First-principles data

Crystal, Space group, Theory, Electron occupation of the 3p subshell per silicon atom, E_F-referenced center of mass of the occupied Si 3p partial DOS [eV], Electron occupation of the 6s subshell per bismuth atom, E_F-referenced center of mass of the occupied Bi 6s partial DOS [eV], Electron occupation of the 6p subshell per bismuth atom, E_F-referenced center of mass of the occupied Bi 6p partial DOS [eV]
Bi2Ca5Si2, "Cmce, #64", r²SCAN+rVV10, 3.7, -1.86, 1.8, -10.23, 4.7, -1.57